DFT results

* BaNb₄O₆ (P4/mmm), (1 0 1) surface, terminated by half a plane of BaNb, with NbO₂ beneath: r2SCAN surface formation energy 1.69 J/m²
* calcium pyroborate (P2₁2₁2₁), (1 0 2) surface, terminated by O (out of CaBO₂), with Ca (out of CaO), BO, O (out of CaO), CaBO (out of CaBO₂) and CaO₂ beneath: r2SCAN surface formation energy 0.70 J/m²